Simulation summary

| Crystal | Symmetry | System | Theory | Remark | Result | measured |
|---|---|---|---|---|---|---|
| IrLaBa2O6 | #225 | - | r²SCAN | - | energy above the ground-state hull 0.0 meV/atom; cohesive energy (E_coh) 5.75 eV atom⁻¹; total DOS at the Fermi energy 0.33 per eV per atom; γ_bare 7.7 mJ/(mol K²); volumetric mass density 7.37 g/cm3; ΔHf (incl. SOC) -2.546 eV atom⁻¹ | - |
| Ga3NiCa3Ge2 | #189 | - | r²SCAN | - | energy above the ground-state hull 77 meV/atom; cohesive energy (E_coh) 3.58 eV atom⁻¹; total DOS at the Fermi energy 0.27 per eV per atom; γ_bare 5.76 mJ/(mol K²); volumetric mass density 5.01 g/cm3 | - |
| V2Fe3Al | P4/mmm | (101) surface, 10.8 Å film | PBEsol+DMFT | - | electronic specific-heat coefficient γ 31.824 mJ/(mol K²) | - |
| Ta3AlN | Cmcm | - | r²SCAN | - | energy above the ground-state hull 74 meV/atom; cohesive energy (E_coh) 7.14 eV atom⁻¹; total DOS at the Fermi energy 0.42 per eV per atom; γ_bare 5.00 mJ/(mol K²); volumetric mass density 13.44 g/cm3; ΔHf (incl. SOC) -0.697 eV atom⁻¹ | - |
| MnP-type SnPd | - | - | PBEsol+DMFT at 600 K with a fixed double counting | - | relative DMFT spectral weight of the magnetic ions at the poorer gap edge (taken as 0 for no gap or a gap set by a wide band) 0.00 %; electronic heat capacity coefficient by DMFT 1.16 mJ/(mol K²) | - |
| Sn3Au4La2Ge | #115 | - | r²SCAN | - | energy above the ground-state hull 20 meV/atom; cohesive energy (E_coh) 4.16 eV atom⁻¹; total DOS at the Fermi energy 0.37 per eV per atom; γ_bare 8.7 mJ/(mol K²); volumetric mass density 10.46 g/cm3; ΔHf (incl. SOC) -0.657 eV atom⁻¹ | - |
| PtSr3Ba6 | #63 | - | r²SCAN | - | energy above the ground-state hull 16 meV/atom; cohesive energy (E_coh) 2.56 eV atom⁻¹; total DOS at the Fermi energy 0.81 per eV per atom; γ_bare 19.1 mJ/(mol K²); volumetric mass density 3.67 g/cm3; ΔHf (incl. SOC) -0.219 eV atom⁻¹ | - |
| AuPtPdLa2 | #11 | - | r²SCAN | - | energy above the ground-state hull 99 meV/atom; cohesive energy (E_coh) 5.16 eV atom⁻¹; total DOS at the Fermi energy 0.64 per eV per atom; γ_bare 7.55 mJ/(mol K²); volumetric mass density 10.68 g/cm3; ΔHf (incl. SOC) -0.939 eV atom⁻¹ | - |
| Mg2ZrCo9 | R-3m | - | r²SCAN | - | energy above the ground-state hull 40 meV/atom; cohesive energy (E_coh) 4.34 eV atom⁻¹; total DOS at the Fermi energy 0.91 per eV per atom; γ_bare 25.7 mJ/(mol K²); volumetric mass density 7.12 g/cm3 | - |
| ZnAu3Ti2 | #164 | - | r²SCAN | - | energy above the ground-state hull 67 meV/atom; cohesive energy (E_coh) 3.90 eV atom⁻¹; total DOS at the Fermi energy 0.57 per eV per atom; γ_bare 7.98 mJ/(mol K²); volumetric mass density 12.56 g/cm3; ΔHf (incl. SOC) -0.407 eV atom⁻¹ | - |
| Au3CuY4 | #25 | - | r²SCAN | - | energy above the ground-state hull 5 meV/atom; cohesive energy (E_coh) 4.60 eV atom⁻¹; total DOS at the Fermi energy 0.72 per eV per atom; γ_bare 13.68 mJ/(mol K²); volumetric mass density 9.00 g/cm3; ΔHf (incl. SOC) -0.807 eV atom⁻¹ | - |
| Pd3Pt3Ge8 | Pm | Pm order with 75% unlike pairs | PBEsol+DMFT | - | electronic specific-heat coefficient γ 10.89 mJ/(mol K²) | - |
| Sn3NiBa | #107 | - | r²SCAN | - | S_vib at 50 K 32.0 J/(mol K); S_vib at 100 K 88.0 J/(mol K); S_vib at 200 K 164.0 J/(mol K); S_vib at 298 K 212.0 J/(mol K); S_vib at 600 K 298.0 J/(mol K); S_vib at 1000 K 361.0 J/(mol K) | - |
| Mo3W | #225 | at 5 GPa | PBEsol+DMFT | - | electronic specific-heat coefficient γ 6.592 mJ/(mol K²) | - |
| W | #229 | - | Eliashberg theory (on r²SCAN's linear response, with PBEsol's spin-orbit correction) | - | r2SCAN electronic specific heat coefficient γ, including any spin-orbit correction 0.89 mJ/(mol K²); anisotropic Migdal–Eliashberg critical temperature Tc (r²SCAN, SOC-corrected where applicable) 0.0 K; λ 0.21; r2SCAN-based isotropic Migdal–Eliashberg critical temperature corrected for spin-orbit interaction where applicable 0.0 K; λ⟨ω²⟩ (r2SCAN, with any SOC correction) 86 meV²; Allen–Dynes logarithmic average frequency 19.2 meV | Sommerfeld coefficient 0.9 mJ/(mol K²) (bcc), electron–phonon coupling constant 0.26 (femtosecond pump-probe reflectivity) |
| Cs2LiPuI6 | C2/m | - | r²SCAN+rVV10 | - | S_vib at 50 K 168 J/(mol K); S_vib at 100 K 306 J/(mol K); S_vib at 200 K 467 J/(mol K); S_vib at 298 K 564 J/(mol K); S_vib at 600 K 737 J/(mol K); S_vib at 1000 K 864 J/(mol K) | - |
| Zn2Cu2Y | #139 | - | r²SCAN | - | energy above the ground-state hull 65 meV/atom; cohesive energy (E_coh) 3.23 eV atom⁻¹; total DOS at the Fermi energy 0.50 per eV per atom; γ_bare 5.90 mJ/(mol K²); volumetric mass density 6.92 g/cm3 | - |
| Al2InMg | #99 | - | r²SCAN | - | energy above the ground-state hull 119 meV/atom; cohesive energy (E_coh) 2.77 eV atom⁻¹; total DOS at the Fermi energy 0.39 per eV per atom; γ_bare 3.64 mJ/(mol K²); volumetric mass density 4.09 g/cm3 | - |
| Ru2ScSr3O9 | #164 | - | r²SCAN | - | energy above the ground-state hull 9 meV/atom; cohesive energy (E_coh) 5.70 eV atom⁻¹; total DOS at the Fermi energy 0.15 per eV per atom; γ_bare 5.4 mJ/(mol K²); volumetric mass density 5.77 g/cm3 | - |
| amorphous SiBN (atomic ratio Si:B:N = 60:27:13, 2.103 g/cm3) | - | - | r²SCAN+rVV10 | a learned potential made the glass | phonon entropy Sph (T = 300 K) 1.95 k_B per atom; zero-point vibrational energy (ZPVE) 82.1 meV/atom | - |
| VAlO4 | #152 | element: V | harmonic phonons in HSE06 (as a correction to r²SCAN's) | relaxed again to a volume 9% larger than its try's | high-to-low edge ratio of the lowest-lying vibrational band gap with the HSE06 hybrid functional (1 for a gapless spectrum) 1.08; zero-point vibrational energy calculated with HSE06 84.8 meV/atom; phonon entropy at 298 K calculated with the HSE06 hybrid functional 114.6 J/(mol K); isochoric phonon heat capacity at 298 K (harmonic, HSE06 hybrid functional) 101.4 J/(mol K); vanadium phonon band centre (HSE06 hybrid functional) 446 cm^-1; HSE06 mean force constant of V 901 N/m | - |
| Mg6AuIn3 | P21/m | - | r²SCAN | - | energy above the ground-state hull 36 meV/atom; cohesive energy (E_coh) 2.31 eV atom⁻¹; total DOS at the Fermi energy 0.35 per eV per atom; γ_bare 8.2 mJ/(mol K²); volumetric mass density 5.30 g/cm3; ΔHf (incl. SOC) -0.226 eV atom⁻¹ | - |
| Zn4La3Ge2 | #12 | - | r²SCAN | - | energy above the ground-state hull 15 meV/atom; cohesive energy (E_coh) 3.48 eV atom⁻¹; total DOS at the Fermi energy 0.41 per eV per atom; γ_bare 8.73 mJ/(mol K²); volumetric mass density 6.54 g/cm3 | - |
| V3N2 | #167 | - | PBEsol, harmonic, at constant volume | - | vibrational heat capacity at 298 K from PBEsol harmonic phonon calculations 90.5 J/(mol K) | - |